Computed values

Cd5Be3S7Te (Cm) by HSE06 → ⟨dNN⟩ (Be site, 4-fold coordination) 2.199 Å